DFT results

Ag6 Al1 Mg1 (space group P-6m2, no. 187) by r2SCAN meta-GGA -> DOS near EF (about ±0.2 eV) 0.321 states/eV per atom
Ba3GeO5 (space group I4/mcm), electrons by HSE06 + spin-orbit coupling -> maximum power factor divided by relaxation time at 300 K 14 ×10¹⁰ W/(m K² s), maximum power factor divided by relaxation time at 600 K 25 ×10¹⁰ W/(m K² s), maximum power factor divided by relaxation time at 900 K 32 ×10¹⁰ W/(m K² s)
Cs2 In1 P2 Rb1 (space group Ibam, no. 72), C_P by HSE06 hybrid DFT -> (+2/+1) thermodynamic transition level above the valence band edge 0.39 eV, (+2/+1) thermodynamic transition level below the conduction band edge 1.16 eV, (+1/0) thermodynamic transition level above the valence band edge 0.84 eV, (+1/0) thermodynamic transition level below the conduction band edge 0.72 eV
6H-ZnS (space group P63mc), +3% uniaxial strain along [11-20] by SCAN -> calculated Eg 2.47 eV; vs experiment: unstrained ZnS (6H, P63mc): band gap 3.84 eV
amorphous Zn49Ga26W14Sn11 oxide by r²SCAN with HSE06's shift (remark: a learned potential made the glass) -> calculated Tauc bandgap Eg 3.54 eV, n at 633 nm 2.015
As2 Gd1 Y1 (space group R-3m, no. 166) by HSE06 hybrid DFT -> calculated Eg 0.00 eV
Hf2TiN3 (space group I4/mmm) by r2SCAN meta-GGA -> reflectivity (450 nm) 56 %, reflectivity (550 nm) 83 %, reflectivity (633 nm) 85 %, reflectivity (650 nm) 84 %
Ga1 In6 N7 (space group R3, no. 146), +2.4% strain applied along the [1-100] axis by PET-OMat-S (machine-learned potential) -> strain energy Es 4.363 meV per atom, uniaxial stress (tension positive) 3.787 GPa
O6 Pt1 Sr3 Zn1 (space group R-3c, no. 167) by r2SCAN meta-GGA -> shortest Pt–O distance 2.03 Å, shortest Zn–O distance 2.19 Å, shortest Sr–O distance 2.47 Å
Co1 Mn2 Ru1 (space group P4/mmm, no. 123) by r2SCAN meta-GGA -> 3d-projected electron count per Mn site in the occupied bands 5.7, EF-referenced center of mass of the occupied Mn 3d partial DOS -2.47 eV, 3d-projected electron count per Co site in the occupied bands 7.9, EF-referenced center of mass of the occupied Co 3d partial DOS -1.95 eV, 4d-projected electron count per Ru site in the occupied bands 7.4, EF-referenced center of mass of the occupied Ru 4d partial DOS -2.85 eV
antifluorite beryllium carbide, Li_Be, defect formation energy minimized over growth conditions by r²SCAN with HSE06 band edges -> defect formation energy at the valence band maximum (q = 0) 1.41 eV, defect formation energy at the valence band maximum (q = -1) 1.46 eV
Sr6Pd2Zn (space group P-31m) by r2SCAN meta-GGA -> unscreened plasma frequency 1.89 eV, rms band velocity at the Fermi level 3.79 ×10⁵ m/s, plasma frequency along the direction where it is lowest 1.83 eV, ωp,max 1.92 eV